r2SCAN run on hexagonal GeMn3 finished: quadrupole coupling size (Ge) = 4.93 MHz, highest NQR line (Ge) = 0.752 MHz
Boltzmann equation in r²SCAN+rVV10, with S's mass set to 79 run on ordered MgSe0.5S0.5 (R-3m), temperature: 300, mass of: S, mass: 79.0 finished: share of the lattice thermal conductivity that is tunnelling between modes at 300 K by the Boltzmann equation in r2SCAN, with one element's mass changed = 2.85 %, share of the heat-carrying phonons' scattering that is by four-phonon collisions at 300 K by the Boltzmann equation in r2SCAN, with one element's mass changed = 11.2 %, free path beyond which half of the heat is carried at 300 K by the Boltzmann equation in r2SCAN, with one element's mass changed = 19.4 nm, lattice thermal conductivity along a at 300 K by the Boltzmann equation in r2SCAN, with one element's mass changed = 6.84 W/(m K), lattice thermal conductivity along b at 300 K by the Boltzmann equation in r2SCAN, with one element's mass changed = 6.84 W/(m K), lattice thermal conductivity along c at 300 K by the Boltzmann equation in r2SCAN, with one element's mass changed = 8.39 W/(m K)